Q: What does r2SCAN give for Zr2Hf3Sc4 [P3m1]?
A: The unit-cell volume is 212.9 Å³ and the number of atoms in the cell is 9.

Task: estimate the r2SCAN result for PtIrNb6 [Pm-3].
Answer: unit-cell volume (Z = 1) 137.4 Å³ and volume per atom 17.17 Å³

Task: estimate the PET-MAD-S 1.6 (machine-learned potential) result for SnPb2S3 [Immm].
Answer: unit-cell volume (Z = 2) 313.6 Å³

Q: What does rev-vdW-DF2 give for BiF3 [P6_3cm]?
A: The unit-cell volume (24 atoms) is 317.0 Å³.

Task: estimate the r2SCAN+rVV10 result for EuSr4Cl10 [I4/mmm].
Answer: unit-cell volume (30 atoms) 835.8 Å³ and volume per atom 27.86 Å³

Q: What does PET-OMat-S (machine-learned potential) give for ZrNi4As2 [P42/mnm]?
A: The unit-cell volume is 187.6 Å³ and the number of atoms in the cell is 14.

Task: estimate the PBE result for HfTi2Si2 [I4/mmm].
Answer: unit-cell volume (Z = 2) 165.5 Å³ and volume per atom 16.55 Å³

Q: What does PBEsol give for AlIn2As3 [Cm]?
A: The unit-cell volume is 631.6 Å³, the number of atoms in the cell is 24 and the volume per atom is 26.32 Å³.

Task: estimate the PBEsol result for GeSi7 [Amm2].
Answer: unit-cell volume 325.6 Å³ and number of formula units Z 2

Task: estimate the SevenNet-l3i5 (machine-learned potential) result for InPS3 [Immm].
Answer: unit-cell volume 533.5 Å³ and number of formula units Z 4

Task: estimate the PBE result for Ge2STe [Cm].
Answer: unit-cell volume 201.0 Å³ and number of formula units Z 2

Task: estimate the SevenNet-l3i5 (machine-learned potential) result for NiMoTi2 [P4/mmm].
Answer: unit-cell volume 58.82 Å³, number of atoms in the cell 4 and volume per atom 14.70 Å³

Q: What does r2SCAN+rVV10 give for C4H4CaO6 [C2/c]?
A: The unit-cell volume (Z = 8) is 1097 Å³.

Task: estimate the PET-MAD-S 1.6 (machine-learned potential) result for HfZrNb2N4 [Pmm2].
Answer: unit-cell volume 89.52 Å³, number of formula units Z 1 and volume per atom 11.19 Å³

Q: What does r2SCAN give for CuZr2 [P6_3/mmc]?
A: The unit-cell volume (Z = 2) is 115.7 Å³ and the volume per atom is 19.29 Å³.

Task: estimate the rev-vdW-DF2 result for AlIrSr2 [R3m].
Answer: unit-cell volume (hexagonal axes, 12 atoms) 385.6 Å³

Q: What does SevenNet-0 (machine-learned potential) give for InAu2Co [Pmmm]?
A: The unit-cell volume is 68.27 Å³ and the number of formula units Z is 1.

Task: estimate the MACE-MPA-0 (a learned potential that was trained on PBE), at its own relaxed structure and not DFT's result for CsCl-type IrY.
Answer: unit-cell volume (2 atoms) 40.68 Å³

Q: What does PBEsol give for ordered SrHf0.5Ti0.5O3 [Fm-3m]?
A: The unit-cell volume is 510.6 Å³, the number of atoms in the cell is 40 and the volume per atom is 12.76 Å³.

Q: What does r2SCAN+rVV10 give for CuFr2AsI6 [Fm-3m]?
A: The unit-cell volume is 1502 Å³, the number of formula units Z is 4 and the volume per atom is 37.56 Å³.

Q: What does SevenNet-l3i5 (machine-learned potential) give for Y4SbTe3 [Cmmm]?
A: The unit-cell volume (16 atoms) is 475.8 Å³.

Q: What does r2SCAN give for VY2AsO8 [I-4m2]?
A: The unit-cell volume (Z = 2) is 318.0 Å³ and the volume per atom is 13.25 Å³.

Task: estimate the MACE-MPA-0 (machine-learned potential) result for Zn2SbTaAs4 [Pmm2].
Answer: unit-cell volume (Z = 1) 204.4 Å³ and volume per atom 25.55 Å³

Q: What does r2SCAN give for Bi2KRbO4 [C2]?
A: The unit-cell volume is 325.0 Å³ and the number of formula units Z is 2.